[r²SCAN+rVV10] KAgBiCl5 (space group C2/c): electric field gradient (EFG) Vzz at bismuth nuclei = 16.6 ×10²¹ V/m², electric field gradient asymmetry η at the bismuth nucleus = 0.57, Bi quadrupolar coupling constant CQ (absolute value) = 169 MHz, highest-frequency Bi NQR line = 27.4 MHz
[r²SCAN] NiPd2Pt (space group C2/m): electric field gradient (EFG) Vzz at nickel nuclei = 2.98 ×10²¹ V/m², electric field gradient asymmetry η at the nickel nucleus = 0.06, Ni quadrupolar coupling constant CQ (absolute value) = 11.7 MHz, highest-frequency Ni NQR line = 5.84 MHz, electric field gradient (EFG) Vzz at palladium nuclei = 2.03 ×10²¹ V/m²
[r²SCAN] Sr2ZnWO6 (space group Fm-3m): electric field gradient (EFG) Vzz at strontium nuclei = 0.00 ×10²¹ V/m², electric field gradient (EFG) Vzz at zinc nuclei = 0.00 ×10²¹ V/m², electric field gradient (EFG) Vzz at tungsten nuclei = 0.00 ×10²¹ V/m², electric field gradient (EFG) Vzz at oxygen nuclei = 1.97 ×10²¹ V/m², electric field gradient asymmetry η at the oxygen nucleus = 0.00, O quadrupolar coupling constant CQ (absolute value) = 1.22 MHz
[r²SCAN+rVV10] K2CaGeCl6 (space group R3): electric field gradient (EFG) Vzz at calcium nuclei = 0.57 ×10²¹ V/m², electric field gradient asymmetry η at the calcium nucleus = 0.00, Ca quadrupolar coupling constant CQ (absolute value) = 0.563 MHz, highest-frequency Ca NQR line = 0.121 MHz, electric field gradient (EFG) Vzz at germanium nuclei = 0.41 ×10²¹ V/m², electric field gradient asymmetry η at the germanium nucleus = 0.00
[r²SCAN+rVV10] Al3AsTe3 (space group Cm): electric field gradient (EFG) Vzz at arsenic nuclei = -1.73 ×10²¹ V/m², electric field gradient asymmetry η at the arsenic nucleus = 0.89, As quadrupolar coupling constant CQ (absolute value) = 13.0 MHz, highest-frequency As NQR line = 7.33 MHz
[r²SCAN+rVV10] SrTi8S16 (space group P-3m1): electric field gradient (EFG) Vzz at strontium nuclei = -7.76 ×10²¹ V/m², electric field gradient asymmetry η at the strontium nucleus = 0.00, Sr quadrupolar coupling constant CQ (absolute value) = 57.2 MHz, highest-frequency Sr NQR line = 9.54 MHz
[r²SCAN] YCuZrS4 (space group Imma): electric field gradient (EFG) Vzz at yttrium nuclei = 1.98 ×10²¹ V/m², electric field gradient asymmetry η at the yttrium nucleus = 0.43, electric field gradient (EFG) Vzz at copper nuclei = 0.72 ×10²¹ V/m², electric field gradient asymmetry η at the copper nucleus = 0.76, Cu quadrupolar coupling constant CQ (absolute value) = 3.84 MHz, highest-frequency Cu NQR line = 2.10 MHz
[r²SCAN] TlTiHF6 (space group P1): electric field gradient (EFG) Vzz at thallium nuclei = -3.16 ×10²¹ V/m², electric field gradient asymmetry η at the thallium nucleus = 0.31, electric field gradient (EFG) Vzz at titanium nuclei = -5.25 ×10²¹ V/m², electric field gradient asymmetry η at the titanium nucleus = 0.60, Ti quadrupolar coupling constant CQ (absolute value) = 31.3 MHz, highest-frequency Ti NQR line = 6.47 MHz